HSE predicts that holes trapped by the film itself in a-La₁₈.₁₈Si₁₈.₁₈O₆₃.₆₄ (at.%) (mean over sites) (remark: this method failed its lab check; a learned potential made the glass) has an effective correlation energy U (charge +1) of -0.77 eV.
HSE predicts that As on O's site in amorphous HfSiO4 (mean over sites) (remark: this method failed its lab check; a learned potential made the glass) has an effective correlation energy U (charge 0) of 0.48 eV.
HSE predicts that N in an interstitial position (Nᵢ) in a-Ta₂₈.₅₇O₇₁.₄₃ (at.%) (mean over sites) (remark: this method failed its lab check; a learned potential made the glass) has an effective correlation energy U (charge 0) of 0.63 eV, an effective correlation energy U (charge -1) of 0.26 eV and an effective correlation energy U (charge -2) of -0.93 eV.
HSE gives Co in an interstitial position (Coᵢ) in a-Hf₃₃.₃₃O₆₆.₆₇ (at.%) (mean over sites) (remark: this method failed its lab check; a learned potential made the glass) an effective correlation energy U (charge +2) of 2.33 eV and an effective correlation energy U (charge +1) of 1.12 eV.
HSE gives a Cl atom occupying an O site (Cl_{O}) in a-Si₃₆.₃₆N₁₈.₁₈O₄₅.₄₅ (at.%) (mean over sites) (remark: this method failed its lab check in oxides; a learned potential made the glass; HSE06 spreads holes too much in silica; only 1 of 6 sites gave a value) an effective correlation energy U (charge 0) of 0.05 eV.
HSE predicts that interstitial Ru in amorphous InGaZnO4 (mean over sites) (remark: this method failed its lab check; a learned potential made the glass; only 3 of 6 sites gave a value) has an effective correlation energy U (charge +1) of -0.07 eV.
HSE predicts that Ti on Mg's site in amorphous MgAl2O4 (mean over sites) (remark: this method failed its lab check; a learned potential made the glass) has an effective correlation energy U (charge +1) of 1.73 eV.
HSE gives Au on Al's site in amorphous Al3O3N (mean over sites) (remark: this method failed its lab check in oxides; a learned potential made the glass) an effective correlation energy U (charge -1) of 0.12 eV.
HSE gives a Sb atom occupying a Si site (Sb_{Si}) in a-Na₂₂.₂₂Si₂₂.₂₂O₅₅.₅₆ (at.%) (mean over sites) (remark: this method failed its lab check; a learned potential made the glass; HSE06 spreads holes too much in silica) an effective correlation energy U (charge 0) of -0.28 eV.
HSE predicts that Ta on Si's site in amorphous SiO2 (mean over sites) (remark: this method failed its lab check; a learned potential made the glass; HSE06 spreads holes too much in silica) has an effective correlation energy U (charge 0) of 1.42 eV.